compound  symmetry  theory  lattice vibrational entropy at 50 K [J/(mol K)]  lattice vibrational entropy at 100 K [J/(mol K)]  lattice vibrational entropy at 200 K [J/(mol K)]  lattice vibrational entropy at 298 K [J/(mol K)]  lattice vibrational entropy at 600 K [J/(mol K)]  lattice vibrational entropy at 1000 K [J/(mol K)]
ordered AgAlTe₁.₅S₀.₅  C2  r²SCAN+rVV10  31.2  68.0  121.2  156.8  223.6  274.0
scheelite-type AsO₄Sm  -  DFT-r2SCAN  6.6  27.0  73.2  112.2  199.2  271.2
Sr6P3N  R-3  r²SCAN+rVV10  47  132  266  357  525  652
LaAgSe₂ (lanthanum silver selenide)  P2₁/c  r²SCAN+rVV10  27.6  72.0  132.4  170.4  239.2  290.0
Sn2TeAt2  R-3m  r²SCAN+rVV10  71.5  144.0  226.0  275.5  362.0  425.5
AgAsGe₂Se₆  C2/c  r²SCAN+rVV10  76  174  315  408  578  704
MnO₅Se  C2/c  r²SCAN+U  5.6  25.2  72.8  116.2  215.6  298.9
K₃EuV₂O₈ (potassium europium vanadium oxide)  P2₁/m  DFT-r2SCAN  39  120  259  363  574  743
NiPtO₃ (nickel platinum oxide)  R-3  r²SCAN+U  4.0  18.5  53.5  86.0  159.0  219.5
Zn8Se7S  F-43m  DFT-r2SCAN  70  202  418  563  834  1035
ordered Sr₀.₅Ca₀.₅ZnF₄  I-4  DFT-r2SCAN  15.6  49.2  114.0  162.6  259.8  334.8
Ba4InNbO8  Cmmm  DFT-r2SCAN  38  123  272  384  606  780
O₃PdSe  P2₁/m  r²SCAN+rVV10  10.5  31.0  70.5  104.0  178.0  238.5
CaBi2Ta2O9  Cmc21  DFT-r2SCAN  31  94  218  321  535  706
Cu₂ScCrO₄ (copper scandium chromium oxide)  P-3m1  r²SCAN+U  14.4  45.6  108.0  162.4  281.6  379.2
SrAu₂Al₂ intermetallic  P4/nmm  DFT-r2SCAN  33.5  81.0  150.0  196.0  281.0  344.0